Li₂CuPSe₄ (space group I-4, no. 82) was studied in DFT-r2SCAN, where its unit cell volume (Z = 2) equals 353.3 Å³.
Within DFT-HSE06, Ag₂CuTaS₄ (space group P-42m, no. 111) is found to have a unit cell volume (Z = 1) of 210.9 Å³ and a volume per atom of 26.36 Å³.
Within PET-OMat-S+D3(BJ) (machine-learned potential), Bi₂S₂Se (space group R-3m, no. 166) is found to have a unit cell volume (hexagonal axes) of 399.7 Å³ and a number of atoms in the cell of 15.
PbLuCuSe₂S (space group Pnma, no. 62) was studied in DFT-HSE06, where its unit cell volume (Z = 4) equals 552.7 Å³.
Within DFT-HSE06, Rb₂VI₅Br (space group I4mm, no. 107) is found to have a unit cell volume (18 atoms) of 742.3 Å³.
Within SevenNet-l3i5 (machine-learned potential), Sc2GeSiO7 (space group Cm) is found to have a unit cell volume (Z = 2) of 271.2 Å³.
Within DFT (LDA), NaSe (space group Cmce, no. 64) (remark: doubtful: it relaxed to a cell whose proportions differ from the given one's by over 8%) is found to have a unit cell volume of 342.7 Å³ and a number of atoms in the cell of 16.
Within DFT-r2SCAN, HgSnBiP (space group I2₁2₁2₁, no. 24) is found to have a unit cell volume (16 atoms) of 497.7 Å³ and a volume per atom of 31.11 Å³.
MnFePd (space group Fmm2, no. 42) was studied in DFT-PBE, where its unit cell volume (12 atoms) equals 156.3 Å³.
Within DFT-r2SCAN, θ-Ni₂Si is found to have a unit cell volume (6 atoms) of 63.90 Å³ and a volume per atom of 10.65 Å³.
Within r2SCANh, MgZnS2 (space group Pna21) is found to have a unit cell volume (16 atoms) of 337.9 Å³.
Li₂Ca₃N₆ (space group P6₃/mcm, no. 193) was studied in DFT-r2SCAN, where its unit cell volume equals 271.0 Å³ and its number of formula units Z equals 2.
Within DFT-r2SCAN, TiTe3Se (space group Ama2) is found to have a unit cell volume of 567.7 Å³, a number of formula units Z of 4 and a volume per atom of 28.38 Å³.
Cu3Au3Nb2Se8 (space group R3m) was studied in DFT-HSE06, where its unit cell volume (hexagonal axes, Z = 3) equals 1247 Å³.
ZrReS₃Te (space group P3m1, no. 156) was studied in DFT (LDA), where its unit cell volume (6 atoms) equals 120.4 Å³ and its volume per atom equals 20.07 Å³.
YNiSi (space group Pnma, no. 62) was studied in DFT-PBE, where its unit cell volume (12 atoms) equals 205.8 Å³ and its volume per atom equals 17.15 Å³.